DFT results

formula  symmetry  method  result
BaMnWHfO6  F-43m  CHGNet 0.3.0 (machine-learned potential)  unit cell volume (Z = 4) 546.6 Å³
TaNbRu3  Cmcm  HSEsol+SOC  unit cell volume 303.1 Å³; number of atoms in the cell 20
AgYTe2  I-42d  PBE  unit-cell volume 610.3 Å³; number of formula units Z 4
SrRuOsO6  P312  r2SCAN  cell volume 124.8 Å³; number of formula units Z 1; volume per atom 13.87 Å³